La3NiPt2Sn3 (P-62m) was studied in DFT (r2SCAN), where its mean net atomic charge of La from Bader analysis equals 1.50 e, its mean net atomic charge of Ni from Bader analysis equals -0.60 e, its mean net atomic charge of Pt from Bader analysis equals -1.54 e and its mean net atomic charge of Sn from Bader analysis equals -0.27 e.

monoclinic Cu2GaTe2Se (Cc) was studied in r2SCAN+rVV10, where its mean net atomic charge of Cu from Bader analysis equals 0.27 e, its mean net atomic charge of Ga from Bader analysis equals 0.83 e, its mean net atomic charge of Te from Bader analysis equals -0.33 e and its mean net atomic charge of Se from Bader analysis equals -0.70 e.

Within DFT (r2SCAN), triclinic Pd3CuAg (P-1) is found to have a mean net atomic charge of Pd from Bader analysis of -0.13 e, a mean net atomic charge of Cu from Bader analysis of 0.26 e and a mean net atomic charge of Ag from Bader analysis of 0.12 e.

Within DFT (r2SCAN), hexagonal EuRh3B2 (P6/mmm) is found to have a mean net atomic charge of Eu from Bader analysis of 1.28 e, a mean net atomic charge of Rh from Bader analysis of -0.38 e and a mean net atomic charge of B from Bader analysis of -0.07 e.